When K2ZrCl4Br2 (space group I4/m) is calculated with HSE06+BSE, the lowest direct exciton binding energy is 1.961 eV, the energy of the lowest optically active exciton is 2.833 eV and the refractive index n at 589 nm with electron-hole interaction is 1.927. When LN-type ZnTiO3 is calculated with HSE06+BSE, the lowest direct exciton binding energy is 0.470 eV and the refractive index n at 589 nm with electron-hole interaction is 2.477. When monoclinic TlInCl6 (space group C2) is calculated with HSE06+BSE, the lowest direct exciton binding energy is 1.367 eV and the energy of the lowest optically active exciton is 2.705 eV. When an ultrathin sheet of monoclinic In2S3 (space group Cm) (1-layer slab) is calculated with HSE06+BSE, the lowest direct exciton binding energy is 0.710 eV. We ran HSE06+BSE on CIAs (space group Pmmn) and found that its lowest direct exciton binding energy is 2.271 eV and its energy of the lowest optically active exciton is 2.822 eV. We ran HSE06+BSE on rhombohedral KHgN3O6 (space group R3) and found that its lowest direct exciton binding energy is 2.115 eV and its energy of the lowest optically active exciton is 2.818 eV. We ran HSE06+BSE on orthorhombic LuTaO4 (space group Cmc21) (remark: doubtful) and found that its lowest direct exciton binding energy is 0.613 eV, its energy of the lowest optically active exciton is 4.949 eV and its refractive index n at 589 nm with electron-hole interaction is 2.196. When HfSiO4 (space group I-4m2) is calculated with HSE06+BSE, the lowest direct exciton binding energy is 1.201 eV and the refractive index n at 589 nm with electron-hole interaction is 1.589. We ran HSE06+BSE on SrMgZnF6 (space group P312) and found that its lowest direct exciton binding energy is 2.123 eV, its energy of the lowest optically active exciton is 6.601 eV and its refractive index n at 589 nm with electron-hole interaction is 1.487. We ran HSE06+BSE on tetragonal BeMg3O4 (space group I-42m) and found that its lowest direct exciton binding energy is 0.685 eV, its energy of the lowest optically active exciton is 4.949 eV and its refractive index n at 589 nm with electron-hole interaction is 1.782. We ran HSE06+BSE on fergusonite LuNbO4 (space group C2/c) (remark: doubtful) and found that its lowest direct exciton binding energy is 0.812 eV, its energy of the lowest optically active exciton is 4.888 eV and its refractive index n at 589 nm with electron-hole interaction is 2.265. When monoclinic AgYS2O8 (space group C2/m) is calculated with HSE06+BSE, the lowest direct exciton binding energy is 2.461 eV, the reflectance at 589 nm is 6.603 % and the refractive index at 589 nm is 1.692. We ran HSE06+BSE on monoclinic BaBeGeO4 (space group Cm) (lattice parameters set to BaBeSiO4 values) and found that its lowest direct exciton binding energy is 0.657 eV and its refractive index n at 589 nm with electron-hole interaction is 1.849. When rhombohedral CaB2HfO6 (space group R-3c) (-3.6% isotropic strain within the (0001) plane) is calculated with HSE06+BSE, the lowest direct exciton binding energy is 1.183 eV, the energy of the lowest optically active exciton is 5.702 eV and the refractive index n at 589 nm with electron-hole interaction is 1.832. We ran G0W0+BSE on rhombohedral KLaCs2I6 (space group R3) (remark: doubtful) and found that its lowest direct exciton binding energy is 1.642 eV, its energy of the lowest optically active exciton is 4.346 eV and its refractive index n at 589 nm with electron-hole interaction is 1.796. When an ultrathin sheet of monoclinic HgPH3 (space group P21/m) (1-layer slab) is calculated with HSE06+BSE, the lowest direct exciton binding energy is 1.243 eV and the energy of the lowest optically active exciton is 2.122 eV. When tetragonal Zr3GeO8 (space group I-42m) (P = 4.5 GPa) is calculated with HSE06+BSE, the lowest direct exciton binding energy is 0.558 eV, the energy of the lowest optically active exciton is 5.625 eV and the refractive index n at 589 nm with electron-hole interaction is 2.229. When cubic Fr2AgBiBr6 (space group Fm-3m) is calculated with HSE06+BSE, the lowest direct exciton binding energy is 0.444 eV and the refractive index n at 589 nm with electron-hole interaction is 2.532. When orthorhombic ordered Cs0.25K0.25Na0.5C (space group Pmm2) is calculated with HSE06+BSE, the lowest direct exciton binding energy is 1.514 eV, the energy of the lowest optically active exciton is 4.364 eV and the refractive index n at 589 nm with electron-hole interaction is 1.853. We ran HSE06+BSE on tetragonal Ca2GaNbO6 (space group I4/m) (lattice parameters set to Sr2GaNbO6 values) and found that its lowest direct exciton binding energy is 0.872 eV, its energy of the lowest optically active exciton is 4.628 eV and its refractive index n at 589 nm with electron-hole interaction is 2.215. We ran G0W0+BSE on delafossite AgAlO2 (space group R-3m) and found that its lowest direct exciton binding energy is 0.395 eV and its refractive index n at 589 nm with electron-hole interaction is 2.341. When rhombohedral CBrN (space group R3m) is calculated with HSE06+BSE, the lowest direct exciton binding energy is 2.890 eV, the energy of the lowest optically active exciton is 4.107 eV and the refractive index n at 589 nm with electron-hole interaction is 1.803. We ran HSE06+BSE on Li2HfCl6 (space group R-3) and found that its lowest direct exciton binding energy is 1.987 eV, its energy of the lowest optically active exciton is 3.937 eV and its refractive index n at 589 nm with electron-hole interaction is 1.901. We ran HSE06+BSE on orthorhombic Cd2SbPO6 (space group Cmcm) and found that its lowest direct exciton binding energy is 0.887 eV and its refractive index n at 589 nm with electron-hole interaction is 1.972.